DFT results

At the r2SCAN meta-GGA level, Y<sub>2</sub>Ir<sub>2</sub>Sn in Immm shows an Y-4d N(E<sub>F</sub>) per eV per Y atom of 0.42, an Ir-5d N(E<sub>F</sub>) per eV per Ir atom of 0.59, a Sn-5s N(E<sub>F</sub>) per eV per Sn atom of 0.036 and a Sn-5p N(E<sub>F</sub>) per eV per Sn atom of 0.56.

At the r2SCAN+rVV10 level, SrIn<sub>2</sub>As<sub>2</sub> in P6<sub>3</sub>/mmc (at a temperature of 300 K) shows a lattice contribution to the thermal conductivity of 5.4 W/(m K), a lattice thermal conductivity κ<sub>pure</sub> of isotopically pure material of 5.4 W/(m K), a lattice thermal conductivity at a crystallite size of 100 nm of 3.4 W/(m K), a lattice heat diffusivity of 3.8 mm²/s, a constant-volume heat capacity of 1.42 MJ/(m³ K) and a heat-capacity-weighted anharmonic linewidth (% of frequency) of 0.90.

At the r2SCAN+rVV10 level, Cu<sub>2</sub>SiTe<sub>3</sub> in Cc shows an elastic constant C<sub>46</sub> of -9.0 GPa.

At the r2SCAN meta-GGA level, ZrSnGe<sub>2</sub> in Cmcm shows a density of 7.31 g/cm³, a ΔE vs. competing phases of 146 meV/atom, a cohesive energy E<sub>c</sub> of 4.50 eV/atom and a density of states at the Fermi level of 0.30 per eV per atom.

According to r2SCAN with HSE06 band edges, a S-on-Cd antisite defect in ordered Cd<sub>0.75</sub>Zn<sub>0.25</sub>S in P-43m (growth conditions giving the lowest defect formation energy) (remark: further charges may be stable) has a defect formation energy of the +3 charge state for E<sub>F</sub> at the valence band edge of 1.30 eV, a defect formation energy of the +2 charge state for E<sub>F</sub> at the valence band edge of 1.09 eV, a defect formation energy of the +1 charge state for E<sub>F</sub> at the valence band edge of 1.25 eV, a defect formation energy of the 0 charge state for E<sub>F</sub> at the valence band edge of 2.04 eV, a defect formation energy of the -1 charge state for E<sub>F</sub> at the valence band edge of 3.88 eV and a defect formation energy of the -2 charge state for E<sub>F</sub> at the valence band edge of 5.71 eV.

At the r2SCAN+U level, K<sub>2</sub>Ni<sub>2</sub>(SO<sub>4</sub>)<sub>3</sub> in P2<sub>1</sub>3 shows an upper limit of the phonon spectrum of 1243 cm-1, a highest LO phonon frequency at Γ of 1243 cm-1, a centroid of the phonon DOS of 463 cm-1, an equivalent Debye temperature for the first phonon frequency moment of 888 K, a widest phononic band gap of 368 cm-1 and a zero-point energy of 86.1 meV/atom.

According to r2SCAN meta-GGA, CaPtAg in Imma has a plasma energy of 4.34 eV, an rms Fermi velocity ⟨v_F²⟩^(1/2) of 6.93 ×10⁵ m/s, a figure of merit ρ<sub>0λ</sub> of 18.8 ×10⁻¹⁶ Ω m², a minimum plasma frequency of 4.18 eV, a plasma frequency along the direction where it is highest of 4.43 eV and a ρλ along the most favorable axis of 18.1 ×10⁻¹⁶ Ω m².

According to r2SCAN+rVV10, Cs<sub>3</sub>Ce<sub>2</sub>TbS<sub>6</sub> in C2/m has a shortest Tb–S distance of 2.79 angstrom, a shortest Ce–S distance of 2.87 angstrom and a shortest Cs–S distance of 3.47 angstrom.

At the r2SCAN with HSE06 band edges level, a native Zr interstitial in zircon-type ZrSiO<sub>4</sub> shows a zero-phonon line (ZPL) for hole capture at q = +2 of 3.67 eV, a structural relaxation energy after a defect of charge +2 captures a hole of 0.78 eV, an average vibrational quantum for hole capture by a center of charge +2 of 72 meV, a lower limit of the Huang-Rhys parameter for hole capture at q = +2 of 10.7, a classical barrier ΔE<sub>b</sub> for non-radiative hole capture in the +2 charge state of 2.70 eV and a peak photon energy emitted if hole capture by the +2 charge state is radiative of 2.90 eV.

According to HSE06 hybrid DFT, Sr<sub>5</sub>AuBi<sub>3</sub> in P6<sub>3</sub>/mcm has a computed bandgap energy of 0.0 eV.

At the r2SCAN with HSE06 band edges level, N on the O site in Sr<sub>3</sub>(BO<sub>3</sub>)P in P6<sub>3</sub>/mmc (remark: further charges may be stable) shows an emission FWHM at 300 K for electron capture in charge state 0 of 0.58 eV.

According to r2SCAN meta-GGA, AcAl<sub>3</sub> in P6<sub>3</sub>/mmc has a net magnetization of 0.0 Bohr magnetons per atom.